When orthorhombic CaMgS₂ (Pmmn) is calculated with PET-OMat-S (machine-learned potential), the cell volume V is 174.7 Å³ and the number of atoms in the cell is 8.
We ran DFT (PBEsol) on monoclinic La₂PtSi₂ (C2/m) and found that its volume of the conventional unit cell is 454.4 Å³, its number of formula units Z is 4 and its volume per atom is 22.72 Å³.
When monoclinic TiB₃ (C2/m) is calculated with PET-OMat-S (machine-learned potential), the conventional cell volume is 135.5 Å³ and the number of formula units Z is 4.
We ran MACE-MPA-0 (machine-learned potential) on rhombohedral CsScSeTe (R3m) and found that its unit-cell volume (hexagonal axes, 12 atoms) is 398.6 Å³.
When orthorhombic Ca₂YS₃ (Immm) is calculated with DFT (r2SCAN), the unit cell volume is 265.9 Å³ and the number of atoms in the cell is 12.
We ran PET-MAD-S 1.6+D3(BJ) (machine-learned potential) on trigonal elemental sulfur (S) (P3₁21) and found that its conventional cell volume is 74.74 Å³ and its number of atoms in the cell is 3.
When hexagonal NbMnSi (P6̄2m) is calculated with r2SCAN+rVV10, the unit-cell volume (Z = 3) is 128.4 Å³.
We ran PET-OMAD-S (machine-learned potential) on monoclinic Pd₃BiSbSe₂ (C2/m) and found that its unit cell volume (28 atoms) is 578.7 Å³ and its volume per atom is 20.67 Å³.
When RuAl3 (Pm-3n) is calculated with DFT (LDA), the cell volume (Z = 2) is 112.8 Å³ and the volume per atom is 14.10 Å³.
When tetragonal Ba₄Hf₃O₁₀ (I4/mmm) is calculated with DFT (r2SCAN), the cell volume V is 521.4 Å³, the number of formula units Z is 2 and the volume per atom is 15.33 Å³.
When cubic EuSmB₁₂ (Fm3̄m) is calculated with PBE+U, the unit cell volume (Z = 4) is 569.5 Å³.
We ran hybrid DFT (HSE06) on tetragonal Ir₄Rh₄Zn₄Al₃Ga (P4̄2m) and found that its volume of the conventional unit cell is 213.6 Å³, its number of formula units Z is 1 and its volume per atom is 13.35 Å³.
When CaGaSb2 (P21/c) is calculated with DFT (r2SCAN), the volume of the unit cell is 455.8 Å³, the number of formula units Z is 4 and the volume per atom is 28.49 Å³.
We ran MACE-MPA-0 (machine-learned potential) on triclinic CuPbF₆ (P1̄) and found that its cell volume V is 121.3 Å³ and its number of atoms in the cell is 8.
When tetragonal Ca₂Pb₂Te₃S (I4/mmm) is calculated with MACE-MPA-0 (machine-learned potential), the cell volume (16 atoms) is 518.2 Å³ and the volume per atom is 32.39 Å³.
We ran DFT (LDA) on rhombohedral BaCaPBr (R3̄m) and found that its volume of the conventional unit cell (hexagonal axes) is 740.8 Å³, its number of atoms in the cell is 24 and its volume per atom is 30.87 Å³.
We ran r2SCAN+U+rVV10 on K3Mn2SnBr9 (P-3m1) and found that its volume of the unit cell (Z = 1) is 488.1 Å³.
When Ga2S2Te (I41md) is calculated with AM05, the unit cell volume is 522.1 Å³ and the number of atoms in the cell is 20.
When hexagonal Tb₅Ge₃C (P6₃/mcm) is calculated with DFT (r2SCAN), the unit cell volume is 409.5 Å³ and the number of formula units Z is 2.
We ran DFT (r2SCAN) on monoclinic HfO2 (P21/c) and found that its unit cell volume (12 atoms) is 136.5 Å³ and its volume per atom is 11.38 Å³.
When hexagonal ZrNb₃N₄ (P6̄m2) is calculated with DFT (PBEsol), the volume of the conventional unit cell is 85.83 Å³, the number of atoms in the cell is 8 and the volume per atom is 10.73 Å³.
We ran DFT (PBEsol) on monoclinic SnSi₇C₂ (Cm) and found that its conventional cell volume is 336.9 Å³ and its number of formula units Z is 2.
When orthorhombic In₂Ga₂P₃Sb (Amm2) is calculated with DFT (PBEsol), the conventional cell volume (16 atoms) is 395.5 Å³.
When tetragonal Ta₃W₂Cu (P4/mmm) is calculated with hybrid DFT (HSE06), the unit cell volume is 97.89 Å³ and the number of formula units Z is 1.
When cubic tin(IV) oxide (Pa3̄) is calculated with SCAN, the unit cell volume is 132.3 Å³ and the number of formula units Z is 4.
When tetragonal LiAgAl₂Te₄ (I4̄) is calculated with r2SCAN+rVV10, the volume of the conventional unit cell is 477.9 Å³ and the number of atoms in the cell is 16.
When beta-NaFeO2-type zinc germanium dinitride is calculated with DFT (r2SCAN), the volume of the unit cell is 182.4 Å³ and the number of atoms in the cell is 16.
We ran PBE+D3(BJ) on monoclinic HfSnS₂Se₂ (P2/m) and found that its unit cell volume is 141.3 Å³, its number of formula units Z is 1 and its volume per atom is 23.54 Å³.
When M'-yttrium orthotantalate (P2/c) is calculated with DFT (LDA), the cell volume is 141.1 Å³, the number of atoms in the cell is 12 and the volume per atom is 11.76 Å³.
We ran r2SCAN+rVV10 on cubic Ca₃Ni₃Bi₄ (I4̄3d) and found that its volume of the unit cell is 933.2 Å³ and its number of atoms in the cell is 40.
When monoclinic Sr₂CaWO₆ (P2₁/c) is calculated with revPBE+D3, the volume of the conventional unit cell is 278.6 Å³ and the number of formula units Z is 2.
We ran DFT (r2SCAN) on tetragonal CaMgTe₂ (P4̄m2) and found that its unit cell volume (4 atoms) is 155.3 Å³ and its volume per atom is 38.84 Å³.